Within r2SCAN+rVV10, AlBiS (space group C2/m, No. 12) is found to have a Bi 6s orbital occupancy per atom of 1.8, an EF-referenced center of mass of the occupied Bi 6s partial DOS of -10.40 eV, a Bi 6p orbital occupancy per atom of 3.2, an EF-referenced center of mass of the occupied Bi 6p partial DOS of -2.01 eV, an Al 3p orbital occupancy per atom of 1.7 and a S 3p orbital occupancy per atom of 4.7. Within r²SCAN, Zn₄PdRh₃ (space group P4/mmm, No. 123) is found to have a principal component of the electric field gradient at the palladium site of -2.22 ×10²¹ V/m², an EFG asymmetry (Pd) of 0.00, an abs(CQ) for Pd of 35.4 MHz and a frequency of the uppermost Pd NQR line of 10.6 MHz. Within r2SCAN shifted to the HSE06 gap, TiAc₂P₂N₆ (space group R-3m, No. 166) is found to have a refractive index extrapolated to infinite wavelength of 2.68, an optical dielectric constant of 7.16, a n(589 nm) of 2.88, a Δn (long-wavelength limit) of 0.116, a Δn(589 nm) of 0.088 and a direct absorption onset at α = 1 μm⁻¹ of 2.41 eV. Within r²SCAN, MgCa₇ (space group Fm-3m, No. 225) is found to have an imaginary part of the dielectric constant due to interband transitions at 3 eV of 1.8 and an imaginary part of the dielectric constant due to interband transitions at 5 eV of 3.1. Within r²SCAN, Na2ZnB2O5 (space group C2/c) is found to have an energy above the convex hull of 16 meV atom⁻¹, an atomization energy per atom of 5.28 eV atom⁻¹ and a density of 2.91 g/cm³. EuAlB3O7 (space group Cmme) was studied in r²SCAN, where its net magnetization equals 0.58 μB/atom. Within r2SCAN+rVV10, a cubic CdSe(110)/tetragonal Ba₂OTe(001) junction, coincidence cell 2 is found to have an ideal work of separation (W_sep) of 0.409 J/m², a minimum distance across the interface d_min of 2.95 Å and an interfacial dipole of 1.66 eV. AgBaI₅Br (space group P1, No. 1) was studied in HSE06 (remark: doubtful: the average over energy may be far from the value at the Fermi level itself, and can even change the other way), where its density of states N(E) averaged over approximately EF ± 0.2 eV equals 0.403 states/eV per atom. Within r²SCAN, IrPtSrO₆ (space group P312, No. 149) (at 600 K) is found to have a κ-weighted median phonon group velocity for transport along the least conductive direction of 1.3 km s⁻¹ and a median τ of heat-carrying phonons along the direction of lowest κ of 7.3 ps. Fe₄MgB₄ (space group P4₂/n, No. 86) was studied in r²SCAN, where its mean Bader atomic volume of magnesium equals 6.0 Å³, its mean Bader atomic volume of iron equals 10.9 Å³ and its mean Bader atomic volume of boron equals 10.1 Å³. Within r²SCAN, Pb₃Co₂Mn (space group Cmmm, No. 65) (on the lattice of MnCo2Sn3) is found to have a lowest optical-branch frequency at the BZ center (negative for an imaginary mode) of 65.15 cm^-1. the Pt₇Ca₁₀Si₃(0001) surface (space group P6₃/mcm, No. 193) (terminated by 2 Ca, with 3 Pt beneath and, on the other side, terminated by 3 Pt, with 3 Ca beneath) was studied in r²SCAN, where its average surface energy equals 0.95 J/m² and its mean tensile surface stress τ (in-plane average) equals 1.1 N/m. Within r2SCAN with HSE06 band edges, the point defect v_O in SnAlSbO₆ (space group P-31c, No. 163) (remark: further charges may be stable) is found to have a zero-phonon line for hole capture in charge state +1 of 2.23 eV, a relaxation energy for hole capture in charge state +1 of 1.17 eV, a mean phonon energy of the q → q + 1 hole-capture transition with q = +1 of 49 meV, a lower limit on the Huang–Rhys factor for hole capture by a center of charge +1 of 23.8, a crossing-point barrier for nonradiative multiphonon hole capture by the center in charge state +1 of 0.24 eV and an emission maximum assuming radiative hole capture by a center of charge +1 of 1.06 eV. SnIn₂Fe₆Sb (space group P-6m2, No. 187) (spins ferromagnetic) was studied in PBEsol, where its net magnetization equals 1.24 μB/atom. TaSe₂H (space group R3m, No. 160) was studied in HSE06+D3(BJ), where its calculated min. direct gap equals 2.598 eV. CoMg₃Br₈ (space group R-3m, No. 166) was studied in r2SCAN+U+rVV10, where its hole effective mass in the ab plane equals 1.8 m0 and its hole effective mass along the c axis equals 2.1 m0. MoTa₄Ba₃O₁₅ (space group P4/mbm, No. 127) was studied in r2SCAN+U, where its largest sphere-integrated spin magnetisation equals 1.14 Bohr magnetons, its avg. spin splitting (VBM − 1 eV to VBM) equals 0.000 eV, its splitting between spin-up and spin-down bands averaged over the bottom 1 eV of empty states equals 0.007 eV and its energy by which the best altermagnetic configuration is favored over the best non-altermagnetic one equals 0.2 meV per magnetic atom. In₂Zn₄AsPTe₄ (space group Pmm2, No. 25) was studied in r2SCAN+rVV10, where its cell volume per atom equals 27.6 Å^3/atom. Within r²SCAN, Ag3In(AsO4)2 (space group C2/m) is found to have a NN As–O separation of 1.68 Å, a NN In–O separation of 2.16 Å and a NN Ag–O separation of 2.25 Å. Within r²SCAN, RbEuSe₂O₈ (space group C2/m, No. 12) is found to have a principal component of the electric field gradient at the rubidium site of -3.46 ×10²¹ V/m², an EFG asymmetry (Rb) of 0.15, an abs(CQ) for Rb of 11.2 MHz, a frequency of the uppermost Rb NQR line of 5.60 MHz, a principal component of the electric field gradient at the selenium site of -5.60 ×10²¹ V/m² and an EFG asymmetry (Se) of 0.27. GaZnCuMn (space group Pmmm, No. 47) was studied in r²SCAN, where its largest atom-resolved magnetic moment equals 3.48 Bohr magnetons, its μ_0M_s equals 0.00 T, its absolute value of the spin polarization at EF equals 0.00 % and its energetic preference for ferromagnetism over the lowest-lying alternative ordering equals -80 meV per magnetic atom. Within r2SCAN+rVV10, C₂H₂₀CdN₆O₁₂S₂ (space group P-1, No. 2) is found to have an abs(CQ) for S of 1.31 MHz and a frequency of the uppermost S NQR line of 0.747 MHz. Al₂ZnAu₂La (space group P-3m1, No. 164) was studied in r²SCAN, where its DOS at EF with SOC equals 0.48 per eV per atom. Within r2SCAN+U, Fe₃B₇O₁₄ (space group Cc, No. 9) (at 300 K) is found to have a κph of 12 W/m-K, a κL (isotopically pure) of 12 W/m-K, a lattice thermal conductivity at a grain size of 100 nm of 5.7 W/m-K, a lattice thermal diffusivity of 4.8 mm²/s, a CV/V of 2.41 MJ/(m³ K) and a specific-heat-weighted anharmonic phonon linewidth in percent of frequency of 0.78. an orthorhombic HfSi(001)/orthorhombic antiperovskite Ca₃AsN(110) junction was studied in r2SCAN+rVV10 (remark: this method failed a lab check: work of separation), where its ideal work of separation (W_sep) equals 1.71 J/m². Within r²SCAN, the ZnCuLuAs₂(11-20) surface (space group P3m1, No. 156) (6.0 Å film) is found to have a ⟨dNN⟩ of 2.494 Å, a slab thickness d between the centres of the outermost atoms of 4.433 Å and a minimum distance between any two atoms of 2.362 Å. Within optPBE-vdW, NiCo₄Ir₃ (space group P4mm, No. 99) is found to have a cell volume per atom of 12.4 Å^3/atom. Hole-type charge carriers in hexagonal lanthanum phosphate was studied in r2SCAN with spin–orbit coupling (remark: The holes are so heavy that they may hop rather than move in bands, which the calculation assumes), where its maximum S²σ/τ at 300 K equals 8.2 ×10¹⁰ W/(m K² s), its maximum S²σ/τ at 600 K equals 9.9 ×10¹⁰ W/(m K² s) and its maximum S²σ/τ at 900 K equals 11 ×10¹⁰ W/(m K² s). AuNbTa (space group P2₁/m, No. 11) was studied in r²SCAN, where its principal component of the electric field gradient at the tantalum site equals 13.8 ×10²¹ V/m², its EFG asymmetry (Ta) equals 0.30, its abs(CQ) for Ta equals 1056 MHz, its frequency of the uppermost Ta NQR line equals 224 MHz and its principal component of the electric field gradient at the niobium site equals -3.99 ×10²¹ V/m². AlZnF₅ (space group Immm, No. 71) was studied in r²SCAN (remark: has imaginary modes; without LO-TO splitting), where its highest phonon wavenumber at q = 0 (without LO–TO splitting) equals 743 cm^-1. Ti₂Bi₅O₁₂ (space group C2/m, No. 12) was studied in r²SCAN, where its density equals 8.28 g/cm³. Electrons as charge carriers in LaOSe (space group Cmce, No. 64) was studied in HSE06 with spin–orbit coupling, where its maximum S²σ/τ at 300 K equals 90 ×10¹⁰ W/(m K² s), its maximum S²σ/τ at 600 K equals 140 ×10¹⁰ W/(m K² s) and its maximum S²σ/τ at 900 K equals 170 ×10¹⁰ W/(m K² s).